Computed values

r2SCAN run on Y6CuZn5 (Immm) finished: E_form = -0.4 eV per atom